First-principles data

r2SCAN run on Au5Sn (P-1) finished: ωp = 7.11 eV, root-mean-square Fermi velocity = 10.6 ×10⁵ m/s, ρ0λ product = 10.7 ×10⁻¹⁶ Ω m², ωp,min = 6.39 eV, maximum plasma frequency = 7.56 eV, figure of merit ρλ along the optimal transport axis = 9.76 ×10⁻¹⁶ Ω m²
r2SCAN run on tetragonal ordered Ta0.8Nb0.2Mn (P4/mmm, #123) finished: ωp = 4.39 eV, root-mean-square Fermi velocity = 6.70 ×10⁵ m/s, ρ0λ product = 17.5 ×10⁻¹⁶ Ω m², ωp,min = 4.12 eV, maximum plasma frequency = 4.52 eV, figure of merit ρλ along the optimal transport axis = 16.6 ×10⁻¹⁶ Ω m²
r2SCAN run on orthorhombic Co1 Cr1 Nb1 (Amm2, #38) finished: ωp = 2.27 eV, root-mean-square Fermi velocity = 1.71 ×10⁵ m/s, ρ0λ product = 17.9 ×10⁻¹⁶ Ω m², ωp,min = 2.14 eV, maximum plasma frequency = 2.39 eV, figure of merit ρλ along the optimal transport axis = 16.0 ×10⁻¹⁶ Ω m²
r2SCAN run on tetragonal As1 Ge3 La2 Pd4 (P4mm, #99) finished: ωp = 4.68 eV, root-mean-square Fermi velocity = 6.27 ×10⁵ m/s, ρ0λ product = 14.5 ×10⁻¹⁶ Ω m², ωp,min = 4.13 eV, maximum plasma frequency = 5.61 eV, figure of merit ρλ along the optimal transport axis = 11.0 ×10⁻¹⁶ Ω m²